Computed values

Task: estimate the rVV10 result for HfPtSe3Te [No. 156] (+1.5% biaxial strain in (0001), no Poisson relaxation).
Answer: near-Fermi-level density of states (DOS, window half-width ≈ 0.2 eV) 0.168 states/eV per atom, strain energy per atom 5.033 meV per atom and average in-plane stress (σ_xx + σ_yy)/2 (tensile > 0) 2.063 GPa

Task: estimate the HSE12s result for AgNi7 intermetallic [No. 123] (with the lattice vectors of AgCu7).
Answer: near-Fermi-level density of states (DOS, window half-width ≈ 0.2 eV) 0.383 states/eV per atom, spin polarisation near the Fermi level -43.90 % and maximum atom-resolved spin moment 1.210 μ_B

Q: What does r2SCAN give for TiRu7 intermetallic [No. 225]?
A: The near-Fermi-level density of states (DOS, window half-width ≈ 0.2 eV) is 1.058 states/eV per atom.

Task: estimate the PBEsol result for tantalum selenide (Ta2Se3) [No. 11] (+2.4% biaxial strain in (100), no Poisson relaxation).
Answer: near-Fermi-level density of states (DOS, window half-width ≈ 0.2 eV) 0.445 states/eV per atom, strain energy per atom 14.82 meV per atom and average in-plane stress (σ_xx + σ_yy)/2 (tensile > 0) 4.733 GPa